LaPdPtGe$_2$ [P4/nmm] / r²SCAN / unit cell volume: 194.6 Å³ / number of atoms in the cell: 10
Ba2TiSnO6 [P4/mmm] / r²SCAN / unit cell volume (Z = 1): 134.6 Å³
Ba$_3$SrN$_4$I$_2$ [P1] / r2SCAN-L / unit cell volume: 260.8 Å³ / number of formula units Z: 1 / volume per atom: 26.08 Å³
Ta$_3$Ru [P4/mmm] / r²SCAN / unit cell volume: 67.21 Å³ / number of atoms in the cell: 4
Ru$_3$Co [P6$_3$/mmc] / vdW-DF-C09 / unit cell volume (Z = 2): 100.9 Å³ / volume per atom: 12.61 Å³
Cd2MgZnTe4 [Amm2] / r²SCAN / unit cell volume (16 atoms): 529.7 Å³
wurtzite-kesterite Ag$_2$ZnSiS$_4$ / r2SCAN+D3(BJ)-ATM / unit cell volume (16 atoms): 329.1 Å³
Ni6RhCo [P4/mmm] / MACE-MPA-0 (machine-learned potential) / unit cell volume: 91.58 Å³ / number of atoms in the cell: 8 / volume per atom: 11.45 Å³
ZrO2 [P42/nmc] / MACE-MPA-0 (machine-learned potential) / unit cell volume (6 atoms): 70.57 Å³
Sr$_2$ZrTiO$_6$ [Amm2] / PBE / unit cell volume: 268.4 Å³ / number of atoms in the cell: 20 / volume per atom: 13.42 Å³
trirutile Ta$_2$VO$_6$ / HSE06 / unit cell volume (Z = 2): 208.3 Å³ / volume per atom: 11.57 Å³
Cu$_4$Zr$_2$Se$_5$S [Cm] / PBEsol / unit cell volume: 472.6 Å³ / number of formula units Z: 2 / volume per atom: 19.69 Å³
Au3Ag4In5 [Cm] / optB88-vdW / unit cell volume (24 atoms): 506.0 Å³
hexagonal YAlO$_3$ / r2SCAN+rVV10 / unit cell volume: 116.8 Å³ / number of formula units Z: 2
BaZrTiO$_5$ [C2/c] / r²SCAN / unit cell volume: 498.7 Å³ / number of atoms in the cell: 32 / volume per atom: 15.59 Å³
PdAl [R-3m] / r2SCAN+rVV10 / unit cell volume (hexagonal axes, 6 atoms): 84.61 Å³
BaSrW$_2$O$_8$ [I$\bar{4}$m2] / r²SCAN / unit cell volume: 435.2 Å³ / number of atoms in the cell: 24
NaSr$_3$GaAs$_2$Te$_2$ [P2$_1$/c] / r2SCANh / unit cell volume: 1102 Å³ / number of formula units Z: 4 / volume per atom: 30.61 Å³
ScPdSn [F$\bar{4}$3m] / r2SCAN+rVV10 / unit cell volume (12 atoms): 256.8 Å³
SnSi$_2$ [P6/mmm] / PBE / unit cell volume (3 atoms): 61.15 Å³
TlCl [Fm$\bar{3}$m] / r2SCAN+SOC / unit cell volume: 264.5 Å³ / number of atoms in the cell: 8
YInN$_2$ [R$\bar{3}$m] / PBE / unit cell volume (hexagonal axes, 12 atoms): 167.6 Å³
Ba2SrRuSe6 [R-3] / HISS (remark: doubtful) / unit cell volume (hexagonal axes): 885.9 Å³ / number of atoms in the cell: 30
Li$_8$FeCo$_7$Ge$_8$ [P$\bar{4}$m2] / r²SCAN / unit cell volume (24 atoms): 350.9 Å³
1H-CaAlSi / r2SCAN+rVV10 / unit cell volume: 66.42 Å³ / number of formula units Z: 1 / volume per atom: 22.14 Å³
Zn3SiO2F6 [P-3m1] / r2SCAN+D3(BJ) / unit cell volume: 144.6 Å³ / number of formula units Z: 1
In$_6$Al$_2$SbAs$_7$ [Amm2] / AM05 / unit cell volume (32 atoms): 894.5 Å³ / volume per atom: 27.95 Å³
RbGaSbH [P3m1] / r²SCAN / unit cell volume: 105.5 Å³ / number of atoms in the cell: 4 / volume per atom: 26.37 Å³
Al4 As4 Ga1 In1 P2 [Cm, No. 8] / LDA / unit cell volume: 535.5 Å³ / number of atoms in the cell: 24 / volume per atom: 22.31 Å³
Ti5Pt [Cmmm] / r²SCAN / unit cell volume (Z = 2): 196.8 Å³
KTaO3 [Pm-3m] / optPBE-vdW / unit cell volume (5 atoms): 65.57 Å³ / volume per atom: 13.11 Å³
Au2HgSnTe4 [I-42m] / optB88-vdW / unit cell volume (16 atoms): 550.2 Å³